Calculated properties

We ran PET-OMat-S (machine-learned potential) on O8SiSn3 (R-3) and found that its unit cell volume (hexagonal axes) is 376.0 Å³ and its number of formula units Z is 3.

When Ca2Ni2O10Ta3 (Fmm2) is calculated with PBE+U, the unit cell volume (Z = 4) is 855.4 Å³ and the volume per atom is 12.58 Å³.

When NaS (Cmce) is calculated with r2SCAN, the unit cell volume (16 atoms) is 361.4 Å³.

When BaO6Sc2Sn (R3) is calculated with MACE-MPA-0 (machine-learned potential), the unit cell volume (hexagonal axes, Z = 3) is 417.9 Å³ and the volume per atom is 13.93 Å³.

When Cu3Ga2Sb (P4/mmm) is calculated with LDA, the unit cell volume is 89.01 Å³ and the number of atoms in the cell is 6.

We ran r2SCAN on CoFePt2 (F-43m) and found that its unit cell volume (Z = 4) is 224.0 Å³.

We ran PBEsol on chalcopyrite As2GeZn and found that its unit cell volume is 358.9 Å³, its number of formula units Z is 4 and its volume per atom is 22.43 Å³.

When PtRu (R-3m) is calculated with PBEsol, the unit cell volume (hexagonal axes, Z = 3) is 85.02 Å³.

When C14H10Cl2Cu2N4 (P2_1/c) is calculated with r2SCAN+rVV10, the unit cell volume (64 atoms) is 683.5 Å³ and the volume per atom is 10.68 Å³.

When AgCaFTe (P4/nmm) is calculated with r2SCAN+rVV10, the unit cell volume is 163.5 Å³ and the number of formula units Z is 2.

When Co3Ga2Mn3N2 (Pmmm) is calculated with PBEsol, the unit cell volume (10 atoms) is 101.7 Å³.

We ran PBEsol on PtRu9 (P-6m2) and found that its unit cell volume (Z = 1) is 134.8 Å³ and its volume per atom is 13.48 Å³.

When Ir4SrY (F-43m) is calculated with rev-vdW-DF2, the unit cell volume is 442.0 Å³ and the number of atoms in the cell is 24.

We ran rigid-ion Morse (force field) on Mg4O8SiSn (P3m1) and found that its unit cell volume is 163.2 Å³ and its number of formula units Z is 1.

When MoSTe (F-43m) is calculated with r2SCAN, the unit cell volume (Z = 16) is 1092 Å³ and the volume per atom is 22.75 Å³.

When MgPb2S3SnTe (P-1) is calculated with PBEsol, the unit cell volume (Z = 2) is 403.0 Å³.